First-principles data

Formula; Space group; Theory; Conduction-band effective mass [m0]
zirconium tungstate (ZrW2O8); P-3m1, No. 164; r2SCAN+D3(BJ); 0.81
Li3DySe3; R-3, No. 148; DFT (r2SCAN); 1.20